Simulation summary

| Formula | Symmetry | Functional | Result |
|---|---|---|---|
| beta-VO(SO4) | Pnma | r2SCAN+U | 3d orbital population per V atom (occupied states) 3.0; occupied V 3d band center relative to the valence band maximum -3.17 eV; 3p orbital population per S atom (occupied states) 1.2; occupied S 3p band center relative to the valence band maximum -7.55 eV; 2p orbital population per O atom (occupied states) 4.8; occupied O 2p band center relative to the valence band maximum -4.03 eV |
| Mn2FeIr | P4/mmm | r2SCAN meta-GGA | D_calc 11.22 g/cm^3; energy relative to competing phases 52 meV atom⁻¹; cohesive energy (E_coh) 4.82 eV atom⁻¹; DOS(EF) 0.67 per eV per atom |
| C14H24AuKN2O6S2 | P-1 | r2SCAN+rVV10 | m*_DOS (electrons) 2.9 m_e; effective density of states for electrons at T = 300 K 1.2e+20 per cm³; gap to the next-higher conduction band 0.57 eV; mh 21 m_e; hole DOS mass mdh 14 m_e; valence band effective density of states Nv at 300 K 1.3e+21 per cm³ |
| NaO4RbTc | I-4 | r2SCAN meta-GGA | E_hull 88 meV atom⁻¹; cohesive energy (E_coh) 4.53 eV atom⁻¹; D_calc 2.73 g/cm^3 |